Simulation summary

Zr2Ga3 (space group Fdd2) by r2SCAN -> density 7.25 g/cm³, energy above competing phases -3 meV/atom, cohesive energy 4.67 eV/atom, states at Fermi level 0.46 per eV per atom
Ir9 La1 Sc2 (space group #166) by r2SCAN -> density 15.8 g/cm³
amorphous Al62Si28Zr10 oxide by r2SCAN+rVV10 (remark: a learned potential made the glass) -> density 3.16 g/cm³
Ga1 Ge1 Nd1 Zn2 (space group #107) by r2SCAN -> density 7.34 g/cm³, states at Fermi level 0.314 per eV per atom
Se5 Te1 W3 (space group #8) by rev-vdW-DF2 -> density 9.186 g/cm³, mean distance to the nearest neighbour 2.565 Å, lattice constant a 13.51 Å, lattice constant b 3.345 Å, lattice constant c 10.23 Å, β of the conventional cell 122.9 °
non-crystalline GaSbTe (atomic ratio Ga:Sb:Te = 28:32:40) by r2SCAN+rVV10 (remark: a learned potential made the glass) -> density 5.626 g/cm³, Young's modulus 31.389 GPa, mean coordination 3.190, mean bond length 2.742 Å, formation energy -0.130 eV/atom
O6 V1 Y3 (space group #146) by r2SCAN -> density 5.202 g/cm³, mean distance to the nearest neighbour 2.106 Å, lattice constant a 5.611 Å, lattice constant c 14.53 Å, mean distance from the V site to its 6 nearest neighbours 2.058 Å
Ca1 Hf1 O3 (space group #63) by r2SCAN -> density 6.88 g/cm³
non-crystalline Sn16.7Zn11.3Ga10.9O61.1 by r2SCAN+rVV10 (remark: a learned potential made the glass) -> density 6.018 g/cm³, Young's modulus 120 GPa, mean coordination of the cations 5.06, mean bond length 2.003 Å, formation energy -1.78 eV/atom
Ga4 Se3 Te1 (space group #156) by r2SCAN+D4 -> density 5.11 g/cm³, energy above competing phases 25 meV/atom
non-crystalline Si31P2O67 by r2SCAN+rVV10 (remark: a learned potential made the glass) -> density 2.25 g/cm³
Ba3 Hf6 Mg1 O21 Ta2 (space group #193) by r2SCAN -> density 7.83 g/cm³, cohesive energy 7.18 eV/atom